MS1 run on Al₂Ga₂SSe₅ [Cm] finished: calculated band gap = 0.91 eV
r2SCAN run on MgRhAg [P3m1] finished: mean Bader basin volume (Mg) = 5.4 Å³, mean Bader basin volume (Rh) = 22.9 Å³, mean Bader basin volume (Ag) = 18.8 Å³
r2SCAN with HSE06 band edges run on delafossite CuInO₂, native indium interstitial (remark: further charges may be stable) finished: emission width at 300 K (electron capture at charge +2) = 0.29 eV
HSE06 run on AgC₂N₃ [Pnma], substitutional arsenic on the carbon site (site 2 of 2), 1 out of 16 finished: calculated gap between filled and empty levels = 1.505 eV, net spin moment of the cell = 1 μB, largest spin moment on one atom = 0.521 μB